First-principles data

With DFT (PBEsol), we obtain for the V_{Ge}⁰ defect (site 2 of 12) in Ge₆C (R3m, rhombohedral) (42-atom supercell) an electronic DOS in a window of about ±0.4 eV centered on the Fermi energy of 0.197 states/eV per atom.